Calculated properties

crystal, space group, functional, ΔH_f [eV atom⁻¹]
MnSc2CrO7, "C2/m, monoclinic", r²SCAN+U, -2.84
PbLu2Se4, "Cmc21, orthorhombic", HSE06+D3, -1.67